Computed values

- Nb2SbN2 (I4/mmm): r2SCAN+rVV10 cell volume V (Z = 2) 144.2 Å³
- Ta2C (P-31m): MACE-MPA-0 (machine-learned potential) cell volume V (9 atoms) 124.9 Å³
- V2MoN (P4/nmm): hybrid DFT (HSE06) cell volume V 91.20 Å³, number of formula units Z 2
- MoTe2 (P63/mmc): HSE06+D3 cell volume V 137.6 Å³, number of atoms in the cell 6, volume per atom 22.93 Å³
- SnLiAs (R-3m): DFT (r2SCAN) cell volume V (hexagonal axes) 400.9 Å³, number of atoms in the cell 18
- CsCl-type GaRh: SOGGA11 cell volume V 28.19 Å³, number of atoms in the cell 2
- Pb2FeC6As6 (P-31m): r2SCAN+rVV10 cell volume V 310.0 Å³, number of atoms in the cell 15, volume per atom 20.67 Å³
- TiRu2Si (Fm-3m): r2SCAN+SOC cell volume V 211.7 Å³, number of formula units Z 4